{"formula": "cubic Er1 Mg2", "sg": "Fd-3m, #227", "xc": "rev-vdW-DF2+U", "remark": "doubtful", "cell volume (24 atoms) [Å³]": 602.7, "volume per atom [Å³]": 25.11}
{"formula": "trigonal Cu2 Pt3", "sg": "P-3m1, #164", "xc": "r2SCAN", "cell volume (5 atoms) [Å³]": 74.39}
{"formula": "hexagonal Al1 B2 Mg2", "sg": "P-6m2, #187", "xc": "r2SCAN", "cell volume [Å³]": 134.2, "number of atoms in the cell": 10}
{"formula": "orthorhombic Nb1 O10 Ta2 V1", "sg": "Pmm2, #25", "xc": "r2SCAN", "cell volume [Å³]": 168.5, "number of atoms in the cell": 14, "volume per atom [Å³]": 12.04}
{"formula": "orthorhombic C1 Ge3 Si1", "sg": "Imm2, #44", "xc": "r2SCAN", "cell volume [Å³]": 349.2, "number of atoms in the cell": 20}
{"formula": "K2Li2PbO4", "sg": "C2/m", "xc": "r2SCAN", "cell volume (Z = 2) [Å³]": 243.3}
{"formula": "trigonal C2 Hf1 N2 Ta3", "sg": "P3m1, #156", "xc": "PBE", "cell volume [Å³]": 93.66, "number of formula units Z": 1, "volume per atom [Å³]": 11.71}
{"formula": "orthorhombic Hf2 N4 V1 Zr1", "sg": "Pmmm, #47", "xc": "r2SCAN", "cell volume (Z = 1) [Å³]": 90.17}
{"formula": "triclinic C13H10FNO", "sg": "P-1, #2", "xc": "r2SCAN+rVV10", "cell volume (Z = 2) [Å³]": 470.6}
{"formula": "monoclinic S1 Sb2 Se1 Te1", "sg": "P2/m, #10", "xc": "vdW-DF2", "cell volume [Å³]": 321.4, "number of atoms in the cell": 10}
{"formula": "Zr2Co", "sg": "I4/mcm", "xc": "r2SCAN", "cell volume (Z = 4) [Å³]": 223.4, "volume per atom [Å³]": 18.62}
{"formula": "tetragonal In2 Li1 Mg1", "sg": "P4/mmm, #123", "xc": "r2SCAN", "cell volume (Z = 1) [Å³]": 85.72, "volume per atom [Å³]": 21.43}
{"formula": "RaAg2SnS4", "sg": "I222", "xc": "r2SCAN", "cell volume [Å³]": 422.6, "number of atoms in the cell": 16}
{"formula": "orthorhombic O7 Sb1 Tl3", "sg": "Cmcm, #63", "xc": "r2SCAN", "cell volume [Å³]": 583.9, "number of atoms in the cell": 44}
{"formula": "orthorhombic Al1 Co3 Cu2 Ni6", "sg": "Immm, #71", "xc": "MACE-MPA-0 (machine-learned potential)", "cell volume (Z = 2) [Å³]": 270.4}
{"formula": "rhombohedral Hg3 S2 Te2 Zn1", "sg": "R3m, #160", "xc": "r2SCAN", "cell volume (hexagonal axes, 24 atoms) [Å³]": 694.0, "volume per atom [Å³]": 28.92}
{"formula": "tetragonal Ba2 Ni1 Pt3 Sb4", "sg": "P-4m2, #115", "xc": "r2SCAN", "cell volume (Z = 1) [Å³]": 238.9}
{"formula": "HgCl", "sg": "I4/mmm", "xc": "r2SCAN", "cell volume (8 atoms) [Å³]": 225.8, "volume per atom [Å³]": 28.23}
{"formula": "orthorhombic Cd1 N4 Ti6", "sg": "Cmcm, #63", "xc": "r2SCAN+rVV10", "cell volume (Z = 4) [Å³]": 513.9, "volume per atom [Å³]": 11.68}
{"formula": "rhombohedral Cd1 Mg1 S1 Se1", "sg": "R3m, #160", "xc": "MACE-MPA-0 (machine-learned potential)", "cell volume (hexagonal axes, 12 atoms) [Å³]": 320.4}
{"formula": "tetragonal Cu1 Mg2 Sc3", "sg": "P4/mmm, #123", "xc": "r2SCAN", "cell volume [Å³]": 128.2, "number of atoms in the cell": 6, "volume per atom [Å³]": 21.37}
{"formula": "tetragonal Cd1 Ga1 Na1 O4 Zn1", "sg": "I-4, #82", "xc": "PBEsol", "cell volume [Å³]": 213.7, "number of atoms in the cell": 16}
{"formula": "monoclinic Li5 O5 V1", "sg": "C2/m, #12", "xc": "PBEsol", "cell volume [Å³]": 191.1, "number of formula units Z": 2}
{"formula": "γ-Ag2WO4", "xc": "r2SCAN", "cell volume (56 atoms) [Å³]": 815.9, "volume per atom [Å³]": 14.57}